Computed values

ZnMg$_{3}$O$_{4}$ [Pmm2] / r²SCAN / direction-averaged lattice contribution to the thermal conductivity at 300 K 28.06 W m⁻¹ K⁻¹ / average κ$_{L}$ at 300 K (isotopically pure) 29.01 W m⁻¹ K⁻¹